Calculated properties

Cs3RbPb5Po(CO3)4F4 (R3m) by HSE06 with spin-orbit coupling → energy gap Eg from the HSE06 hybrid functional with spin–orbit interaction 1.14 eV, valence-band-edge spin splitting calculated with HSE06 1048 meV, valley splitting Δv of the valence band edge at the HSE06 level 1048 meV, difference between the minimum direct gap and the fundamental gap (HSE06+SOC) 0.00 eV